Calculations on La13Zn2 in P-1 with DFT (r2SCAN) yield a compression modulus of 24 GPa. Calculations on Ta₂V₃W intermetallic in R-3m with r²SCAN+D3(BJ)-ATM (remark: doubtful: the average over energy may be far from the value at the Fermi level itself, and can even change the other way) yield a near-Fermi-level density of states (DOS, window half-width ≈ 0.2 eV) of 0.490 states/eV per atom.